formula  symmetry  functional  result
Sc4InSnC2  P-6m2, #187  r²SCAN  energy above the convex hull 3 meV per atom; crystal binding energy relative to isolated atoms 5.36 eV/atom; D(E_F) 0.19 per eV per atom; γ_band 3.52 mJ/(mol K²); mass density 4.94 g/cm3; heat of formation with spin-orbit effects included -0.735 eV/atom
HfFe4Ni  F-43m  PBEsol+DMFT  γ 154.62 mJ/(mol K²)
Ir2Al8Si  C2/m  r²SCAN  energy above the convex hull 54 meV per atom; crystal binding energy relative to isolated atoms 4.82 eV/atom; D(E_F) 0.21 per eV per atom; γ_band 5.5 mJ/(mol K²); mass density 6.20 g/cm3; heat of formation with spin-orbit effects included -0.486 eV/atom
MgNi  P63/mmc, #194  r²SCAN  energy above the convex hull 47 meV per atom; crystal binding energy relative to isolated atoms 3.28 eV/atom; D(E_F) 0.64 per eV per atom; γ_band 3.04 mJ/(mol K²); mass density 4.83 g/cm3
Mg4Au  I4/m, #87  r²SCAN  energy above the convex hull 87 meV per atom; crystal binding energy relative to isolated atoms 2.31 eV/atom; D(E_F) 0.33 per eV per atom; γ_band 3.85 mJ/(mol K²); mass density 4.82 g/cm3; heat of formation with spin-orbit effects included -0.267 eV/atom
Sr2MgRh2  Immm  r²SCAN  energy above the convex hull 9 meV per atom; crystal binding energy relative to isolated atoms 3.55 eV/atom; D(E_F) 0.40 per eV per atom; γ_band 4.75 mJ/(mol K²); mass density 5.64 g/cm3
Zr5Fe4Co  P4/mmm, #123  r²SCAN  energy above the convex hull 97 meV per atom; crystal binding energy relative to isolated atoms 5.27 eV/atom; D(E_F) 0.51 per eV per atom; γ_band 11.9 mJ/(mol K²); mass density 7.57 g/cm3
HfMn2Pt8  C2/m, #12  r²SCAN  energy above the convex hull 96 meV per atom; crystal binding energy relative to isolated atoms 5.98 eV/atom; D(E_F) 0.62 per eV per atom; γ_band 15.9 mJ/(mol K²); mass density 18.02 g/cm3; heat of formation with spin-orbit effects included -0.658 eV/atom
DyCu6O8Cl  Fm-3m, #225  r²SCAN  energy above the convex hull 0.0 meV per atom; D(E_F) 0.11 per eV per atom; γ_band 4.2 mJ/(mol K²); mass density 6.08 g/cm3; net magnetisation without the 4f contribution 2 μB per formula unit
Cu2Ti2GeO8  C2/m, #12  a learned potential, harmonic, at constant volume, on a structure that the potential relaxed and DFT didn't  harmonic heat capacity at 298 K by a learned potential 237 J/(mol K)
HfZr2Ti3Nb3Ga3  Cmm2, #35  PBEsol+DMFT  γ 36.22 mJ/(mol K²)
GaIn2AlN4  I-4, #82  PET-OMAD-S (machine-learned potential)  lowest zone-center optical phonon frequency (negative if imaginary) 127.9 cm-1; mean linear thermal expansivity at 300 K 3.681 ×10⁻⁶ K⁻¹; Gruneisen gamma at 300 K 0.751; heat capacity C_p at 300 K 146.40 J/(mol K); entropy at 298.15 K 146.88 J/(mol K)